[r2SCAN+rVV10] Mg₂NiSn [Fm3̄m, no. 225]: unit-cell volume (16 atoms) = 283.5 Å³
[r2SCAN+rVV10] Ag₅Ga [C2/m, no. 12]: unit-cell volume (12 atoms) = 200.8 Å³, volume per atom = 16.73 Å³
[PBE] Ga₄Sb₃As [R3m, no. 160]: cell volume (hexagonal axes) = 696.2 Å³, number of atoms in the cell = 24, volume per atom = 29.01 Å³
[r2SCAN+rVV10] BiTe (bismuth monotelluride) [P3̄m1, no. 164]: unit cell volume (Z = 6) = 421.2 Å³
[PBEsol] SrO₂ (strontium peroxide) [I4/mmm, no. 139]: volume of the unit cell (6 atoms) = 81.78 Å³, volume per atom = 13.63 Å³
[r2SCAN] BaN₂ (barium pernitride) [C2/c, no. 15]: volume of the conventional unit cell = 221.7 Å³, number of atoms in the cell = 12
[PBE+D3(BJ)] gamma-GaSe [R3m]: unit cell volume (hexagonal axes) = 294.6 Å³, number of formula units Z = 6, volume per atom = 24.55 Å³
[rVV10] C16H4F6P2O2 [P-1]: unit-cell volume (Z = 1) = 353.4 Å³, volume per atom = 11.78 Å³
[rev-vdW-DF2] CaH₂S₂ [P3̄m1, no. 164]: unit cell volume (5 atoms) = 95.55 Å³
[GFN1-xTB (tight binding)] In₂Ga₃N₅ [C2, no. 5]: cell volume = 287.8 Å³, number of formula units Z = 2
[MACE-MPA-0 (machine-learned potential)] Na3H2I [Immm]: unit cell volume = 246.6 Å³, number of atoms in the cell = 12, volume per atom = 20.55 Å³
[r2SCAN] Y₂TaRu₅B₂ [P4/mbm, no. 127]: unit cell volume (Z = 2) = 288.4 Å³
[r2SCAN] ZrBe [Cmcm, no. 63]: cell volume V = 129.8 Å³, number of atoms in the cell = 8
[r2SCAN+rVV10] RuPtNiSi₃ [R3m, no. 160]: cell volume V (hexagonal axes, 18 atoms) = 262.1 Å³
[PET-OMat-S (machine-learned potential)] ZrW₅N₆ [C2/m, no. 12]: conventional cell volume (24 atoms) = 267.3 Å³
[PET-OMAD-S (machine-learned potential)] Hf₂TaCo₉ [R3̄m, no. 166]: cell volume (hexagonal axes) = 437.2 Å³, number of formula units Z = 3
[PBEsol] FeRh₂In [Fm3̄m, no. 225]: conventional cell volume = 234.3 Å³, number of formula units Z = 4
[SevenNet-l3i5 (machine-learned potential)] CaPtP [P6̄m2, no. 187]: unit cell volume (3 atoms) = 60.71 Å³
[r2SCAN] CaAg₄Au₄ [I4/mmm, no. 139]: unit cell volume = 331.0 Å³, number of atoms in the cell = 18
[vdW-DF3-opt1] SrTl₂O₂ [R3̄m, no. 166]: unit cell volume (hexagonal axes, Z = 3) = 305.3 Å³
[r2SCAN] CsScIr₅Si₂ [P4/mmm, no. 123]: unit cell volume (Z = 1) = 179.8 Å³, volume per atom = 19.98 Å³
[LDA] Cu₂HgGeS₂Se₂ [C2, no. 5]: unit cell volume (Z = 2) = 327.8 Å³
[HSE06] NaInW2O8 [P2/c]: unit cell volume = 298.1 Å³, number of atoms in the cell = 24
[r2SCAN] HgAlO₂ [P6₃/mmc, no. 194]: conventional cell volume = 96.72 Å³, number of atoms in the cell = 8